Computed values

Task: estimate the Meep, on r²SCAN result for CrB-type YGe.
Answer: wire-grid polarization extinction ratio (PER) at 365 nm 33.0 dB and wire grid polariser transmission at 365 nm 65 %